Task: estimate the DFT (r2SCAN) result for Rb2NaYbF6 in R-3.
Answer: electron density of states mass 27 m_e, effective density of conduction states at 300 K 3.6e+21 per cm³, distance to the next conduction band of its spin 4.21 eV, hole density of states mass 43 m_e, effective density of valence states at 300 K 7e+21 per cm³ and distance to the next valence band of its spin 0.00 eV

Task: estimate the DFT (r2SCAN) result for InSb(P2O7)2 in Pna21.
Answer: electron density of states mass 1.0 m_e, effective density of conduction states at 300 K 2.5e+19 per cm³, distance to the next conduction band 0.10 eV, hole mass 15 m_e, hole density of states mass 9.2 m_e and effective density of valence states at 300 K 7e+20 per cm³

Task: estimate the DFT (r2SCAN) result for Na₂HoMoO₄(PO₄) in Ibca, no. 73.
Answer: electron density of states mass 5.2 m_e, effective density of conduction states at 300 K 3e+20 per cm³, distance to the next conduction band 0.00 eV, hole mass 13 m_e, hole density of states mass 13 m_e and effective density of valence states at 300 K 1.1e+21 per cm³

Q: What does DFT (r2SCAN) give for CsSbTeO₆ in P312, no. 149?
A: The electron density of states mass is 0.55 m_e, the effective density of conduction states at 300 K is 1e+19 per cm³, the distance to the next conduction band is 2.62 eV, the hole mass is 4.7 m_e, the hole density of states mass is 5.9 m_e and the effective density of valence states at 300 K is 3.6e+20 per cm³.

Task: estimate the r²SCAN+rVV10 result for Cs₃Ho₂YS₆ in C2/m, no. 12.
Answer: electron density of states mass 1.2 m_e, effective density of conduction states at 300 K 3.1e+19 per cm³, distance to the next conduction band 0.59 eV, hole mass 0.99 m_e, hole density of states mass 1.9 m_e and effective density of valence states at 300 K 6.6e+19 per cm³

Q: What does r²SCAN+rVV10 give for Cs₃AsO₃ in P2₁3, no. 198?
A: The electron density of states mass is 3.5 m_e, the effective density of conduction states at 300 K is 1.6e+20 per cm³, the distance to the next conduction band is 0.00 eV, the hole mass is 4.4 m_e, the hole density of states mass is 8.3 m_e and the effective density of valence states at 300 K is 6e+20 per cm³.

Task: estimate the r²SCAN+rVV10 result for Rb₂LiCaBr₅ in Cmc2₁, no. 36.
Answer: electron density of states mass 1.5 m_e, effective density of conduction states at 300 K 4.7e+19 per cm³, distance to the next conduction band 0.00 eV, hole mass 4.5 m_e, hole density of states mass 5.8 m_e and effective density of valence states at 300 K 3.5e+20 per cm³

Task: estimate the r²SCAN+U result for Ba₂YCo₂F₁₁ in P3₂, no. 145.
Answer: electron density of states mass 27 m_e, effective density of conduction states at 300 K 3.6e+21 per cm³, distance to the next conduction band of its spin 0.00 eV, distance to the conduction bottom of the other spin 0.16 eV, hole density of states mass 24 m_e and effective density of valence states at 300 K 3e+21 per cm³

Q: What does DFT (r2SCAN) give for BeF₂ in P6₂22, no. 180?
A: The electron density of states mass is 0.67 m_e, the effective density of conduction states at 300 K is 1.4e+19 per cm³, the distance to the next conduction band is 3.84 eV, the hole mass is 9.2 m_e, the hole density of states mass is 19 m_e and the effective density of valence states at 300 K is 2.1e+21 per cm³.

Q: What does r²SCAN+rVV10 give for CsMnCmSe₃ in Cmcm, no. 63?
A: The electron density of states mass is 4.9 m_e, the effective density of conduction states at 300 K is 2.7e+20 per cm³, the distance to the next conduction band of its spin is 0.01 eV, the hole mass is 3.6 m_e, the hole density of states mass is 5.4 m_e and the effective density of valence states at 300 K is 3.1e+20 per cm³.

Q: What does r²SCAN+rVV10 give for hexagonal GeSb₂Te₄ in R3̄m, no. 166?
A: The electron density of states mass is 0.97 m_e, the effective density of conduction states at 300 K is 2.4e+19 per cm³, the distance to the next conduction band is 0.00 eV, the hole mass is 0.10 m_e, the hole density of states mass is 0.12 m_e and the effective density of valence states at 300 K is 1.1e+18 per cm³.

Task: estimate the r²SCAN+rVV10 result for C₂₀H₁₀O₁₈Sm₂ in P1̄, no. 2.
Answer: electron density of states mass 6.2 m_e, effective density of conduction states at 300 K 3.9e+20 per cm³, distance to the next conduction band 0.13 eV, hole mass 12 m_e, hole density of states mass 11 m_e and effective density of valence states at 300 K 9.1e+20 per cm³

Q: What does r²SCAN+rVV10 give for Rb₃PrTb₂Te₆ in C2/m, no. 12?
A: The electron density of states mass is 1.3 m_e, the effective density of conduction states at 300 K is 3.8e+19 per cm³, the distance to the next conduction band is 0.20 eV, the hole mass is 0.53 m_e, the hole density of states mass is 1.0 m_e and the effective density of valence states at 300 K is 2.7e+19 per cm³.

Q: What does DFT (r2SCAN) give for CaReO₄Cl·2H₂O in Cmcm, no. 63?
A: The electron density of states mass is 1.9 m_e, the effective density of conduction states at 300 K is 6.4e+19 per cm³, the distance to the next conduction band is 0.11 eV, the hole mass is 14 m_e, the hole density of states mass is 21 m_e and the effective density of valence states at 300 K is 2.4e+21 per cm³.

Q: What does DFT (r2SCAN) give for K2LaPuO6 in Fm-3m?
A: The electron density of states mass is 24 m_e, the effective density of conduction states at 300 K is 2.9e+21 per cm³, the distance to the next conduction band of its spin is 0.00 eV, the hole mass is 2.2 m_e, the hole density of states mass is 6.2 m_e and the effective density of valence states at 300 K is 3.9e+20 per cm³.

Q: What does DFT (r2SCAN) give for AgSiF₅ in C2/c, no. 15?
A: The electron density of states mass is 0.64 m_e, the effective density of conduction states at 300 K is 1.3e+19 per cm³, the distance to the next conduction band is 2.82 eV, the hole density of states mass is 32 m_e, the effective density of valence states at 300 K is 4.6e+21 per cm³ and the distance to the next valence band is 0.00 eV.

Q: What does DFT (r2SCAN) give for LiCdGaF₆ in P3̄1c, no. 163?
A: The electron density of states mass is 0.53 m_e, the effective density of conduction states at 300 K is 9.7e+18 per cm³, the distance to the next conduction band is 1.55 eV, the hole mass is 2.2 m_e, the hole density of states mass is 13 m_e and the effective density of valence states at 300 K is 1.1e+21 per cm³.

Q: What does r²SCAN+U+rVV10 give for Fe(SO₄)₂ in C2/m, no. 12?
A: The electron density of states mass is 8.4 m_e, the effective density of conduction states at 300 K is 6.1e+20 per cm³, the distance to the next conduction band of its spin is 1.33 eV, the hole mass is 11 m_e, the hole density of states mass is 13 m_e and the effective density of valence states at 300 K is 1.2e+21 per cm³.

Task: estimate the DFT (r2SCAN) result for Hf2FePtSb2 in I-42d.
Answer: electron density of states mass 4.6 m_e, effective density of conduction states at 300 K 2.5e+20 per cm³, distance to the next conduction band 0.00 eV, hole mass 1.7 m_e, hole density of states mass 4.6 m_e and effective density of valence states at 300 K 2.5e+20 per cm³

Q: What does DFT (r2SCAN) give for CaBeO2 in P3121?
A: The electron density of states mass is 1.3 m_e, the effective density of conduction states at 300 K is 3.6e+19 per cm³, the distance to the next conduction band is 0.14 eV, the hole mass is 3.2 m_e, the hole density of states mass is 4.8 m_e and the effective density of valence states at 300 K is 2.6e+20 per cm³.

Task: estimate the DFT (r2SCAN) result for RbBeScO₃ in P2₁/m, no. 11.
Answer: electron density of states mass 0.75 m_e, effective density of conduction states at 300 K 1.6e+19 per cm³, distance to the next conduction band 0.11 eV, hole mass 2.6 m_e, hole density of states mass 4.4 m_e and effective density of valence states at 300 K 2.3e+20 per cm³

Task: estimate the DFT (r2SCAN) result for Sr₂TaN₃ in Cmcm, no. 63.
Answer: electron density of states mass 0.62 m_e, effective density of conduction states at 300 K 1.2e+19 per cm³, distance to the next conduction band 1.10 eV, hole mass 0.72 m_e, hole density of states mass 1.5 m_e and effective density of valence states at 300 K 4.4e+19 per cm³

Q: What does DFT (r2SCAN) give for Li₄Ca₂ThAs₄ in Immm, no. 71?
A: The electron density of states mass is 0.80 m_e, the effective density of conduction states at 300 K is 1.8e+19 per cm³, the distance to the next conduction band is 1.16 eV, the hole mass is 0.41 m_e, the hole density of states mass is 0.85 m_e and the effective density of valence states at 300 K is 2e+19 per cm³.

Q: What does DFT (r2SCAN) give for Ba₂Pd(AsO₄)₂ in C2/m, no. 12?
A: The electron density of states mass is 7.5 m_e, the effective density of conduction states at 300 K is 5.2e+20 per cm³, the distance to the next conduction band is 2.57 eV, the hole mass is 6.3 m_e, the hole density of states mass is 12 m_e and the effective density of valence states at 300 K is 1.1e+21 per cm³.